Computed values

[DFT (r2SCAN)] Ag2ZnIn (space group No. 123): Ag 4d PDOS per atom integrated over occupied states = 9.8, occupied Ag 4d band center relative to the Fermi level = -5.54 eV, Zn 3d PDOS per atom integrated over occupied states = 10, occupied Zn 3d band center relative to the Fermi level = -8.03 eV, In 5s PDOS per atom integrated over occupied states = 1.3, occupied In 5s band center relative to the Fermi level = -5.79 eV
[DFT (r2SCAN)] LaNiCu2Zn (space group No. 44): Cu 3d PDOS per atom integrated over occupied states = 9.8, occupied Cu 3d band center relative to the Fermi level = -3.15 eV, Zn 3d PDOS per atom integrated over occupied states = 10, occupied Zn 3d band center relative to the Fermi level = -7.38 eV
[r2SCAN+U] BaNiF6 (barium hexafluoronickelate(IV)) (space group No. 166): Ba 5p PDOS per atom integrated over occupied states = 6.0, occupied Ba 5p band centre relative to the VBM = -8.80 eV, Ni 3d PDOS per atom integrated over occupied states = 7.7, occupied Ni 3d band centre relative to the VBM = -3.44 eV, F 2p PDOS per atom integrated over occupied states = 5.6, occupied F 2p band centre relative to the VBM = -1.69 eV
[r2SCAN+U] Pb3Fe2F12 (space group No. 2): Pb 6s PDOS per atom integrated over occupied states = 1.9, occupied Pb 6s band centre relative to the VBM = -4.03 eV, Pb 6p PDOS per atom integrated over occupied states = 0.7, occupied Pb 6p band centre relative to the VBM = -2.97 eV, Fe 3d PDOS per atom integrated over occupied states = 5.5, occupied Fe 3d band centre relative to the VBM = -5.46 eV
[DFT (r2SCAN)] ScHf3N (space group Pmn21): Sc 3d PDOS per atom integrated over occupied states = 1.7, occupied Sc 3d band center relative to the Fermi level = -1.14 eV, Hf 5d PDOS per atom integrated over occupied states = 2.9, occupied Hf 5d band center relative to the Fermi level = -1.58 eV, N 2p PDOS per atom integrated over occupied states = 4.1, occupied N 2p band center relative to the Fermi level = -4.86 eV
[r2SCAN+rVV10] Sm2USe5 (space group No. 62): Sm 5d PDOS per atom integrated over occupied states = 1.8, U 6d PDOS per atom integrated over occupied states = 2.4, U 5f PDOS per atom integrated over occupied states = 2.9, occupied U 5f band centre relative to the VBM = -0.96 eV, Se 4p PDOS per atom integrated over occupied states = 4.5, occupied Se 4p band centre relative to the VBM = -3.02 eV
[DFT (r2SCAN)] Ta2Rh2InSb (space group No. 122): In 5p PDOS per atom integrated over occupied states = 2.5, occupied In 5p band centre relative to the VBM = -2.29 eV, Sb 5s PDOS per atom integrated over occupied states = 1.5, occupied Sb 5s band centre relative to the VBM = -10.37 eV, Sb 5p PDOS per atom integrated over occupied states = 3.5, occupied Sb 5p band centre relative to the VBM = -3.84 eV
[r2SCAN+U] CuNi2(PO4)2 (space group No. 2): O 2p PDOS per atom integrated over occupied states = 5.1, occupied O 2p band centre relative to the VBM = -3.26 eV
[r2SCAN+rVV10] zincblende silver iodide: Ag 4d PDOS per atom integrated over occupied states = 9.9, occupied Ag 4d band centre relative to the VBM = -3.12 eV, I 5p PDOS per atom integrated over occupied states = 5.5, occupied I 5p band centre relative to the VBM = -2.68 eV
[DFT (r2SCAN)] VNiPt (space group No. 47): V 3d PDOS per atom integrated over occupied states = 3.9, occupied V 3d band center relative to the Fermi level = -2.18 eV, Ni 3d PDOS per atom integrated over occupied states = 8.8, occupied Ni 3d band center relative to the Fermi level = -1.93 eV, Pt 5d PDOS per atom integrated over occupied states = 8.9, occupied Pt 5d band center relative to the Fermi level = -4.27 eV
[DFT (r2SCAN)] La12Ga5Sn (space group Immm): Ga 4p PDOS per atom integrated over occupied states = 2.1, occupied Ga 4p band center relative to the Fermi level = -1.26 eV, Sn 5s PDOS per atom integrated over occupied states = 1.4, occupied Sn 5s band center relative to the Fermi level = -6.97 eV, Sn 5p PDOS per atom integrated over occupied states = 3.2, occupied Sn 5p band center relative to the Fermi level = -1.68 eV
[DFT (r2SCAN)] BaAu2(SO4)4 (space group C2/m): Ba 5p PDOS per atom integrated over occupied states = 6.0, occupied Ba 5p band centre relative to the VBM = -9.99 eV, Au 5d PDOS per atom integrated over occupied states = 8.9, occupied Au 5d band centre relative to the VBM = -3.42 eV, S 3p PDOS per atom integrated over occupied states = 1.2, occupied S 3p band centre relative to the VBM = -6.15 eV